| compound | symmetry | system | method | remark | result |
|---|---|---|---|---|---|
| RbTi2Br8 | P-1 | - | r2SCAN+U+rVV10 | - | electronic density of states at the Fermi level N(E_F) 0.87 per eV per atom |
| orthorhombic RbAuSe | Cmcm, #63 | nitrogen substitutional on selenium | r2SCAN+rVV10 with HSE06 band edges | - | (0/1−) CTL above the VBM 1.69 eV; (0/1−) CTL below the CBM 0.96 eV |
| rhombohedral Tl2HgNpI6 | R3, #146 | - | r2SCAN+U | - | neptunium 5f occupation number per atom 3.9; normalized first moment of the occupied Np 5f projected density of states about the VBM -1.68 eV; iodine 5p occupation number per atom 5.2; normalized first moment of the occupied I 5p projected density of states about the VBM -1.48 eV |
| monoclinic Ti(SeO3)2 | P2_1/c, #14 | - | HSE06 with spin-orbit coupling | - | difference between the direct and fundamental band gaps (HSE06+SOC) 0.00 eV; E_g(HSE06) − E_g(HSE06+SOC) 0.01 eV |
| tetragonal Ag2MgSnS4 | P-42m, #111 | tin on the magnesium site, under the most favorable growth conditions for the defect | r2SCAN with HSE06 band edges | further charges may be stable | formation energy for E_F in the middle of the band gap 1.02 eV |
| tetragonal MgScAlTe4 | I-4, #82 | - | PET-OMAD-S (machine-learned potential) | without LO-TO splitting | highest phonon wavenumber at q = 0 (without LO–TO splitting) 317 cm^-1 |
| wurtzite gallium monoarsenide | - | (11-20) biaxial strain, ε = +3% | Tersoff (force field) | - | lowest optical-branch frequency at the BZ center (negative for an imaginary mode) 90.10 cm^-1 |
| rhombohedral InSbTe3 | R3m, #160 | - | r2SCAN+rVV10 | - | bulk modulus 31 GPa |
| tetragonal Zr3Re3OsBe2 | P4_322, #95 | (116) face | DFT (r2SCAN) | - | work function φ 4.13 eV |
| Li4YNp3Se8 | R-3m | - | DFT (r2SCAN) | - | abs(m_spin) on Np (SOC) 3.59 μ_B; total spin moment (SOC included) 11.64 μB per formula unit |
| triclinic K5Ti2F12 | P1, #1 | - | r2SCAN+U | - | saturation magnetic polarisation J_s 0.034 T |
| hexagonal Nb4InC2Se | P-6m2, #187 | - | DFT (r2SCAN) | - | average Bader volume of Nb 13.5 Å³; average Bader volume of In 24.1 Å³; average Bader volume of C 11.7 Å³; average Bader volume of Se 20.5 Å³ |